CuAmOS in P4/nmm | r2SCAN | interband ε_2 at 3 eV: 4.9 | interband ε_2 at 5 eV: 5.3
TiCoNiGe in I-4m2, tetragonal | r2SCAN | interband ε_2 at 3 eV: 23 | interband ε_2 at 5 eV: 9.2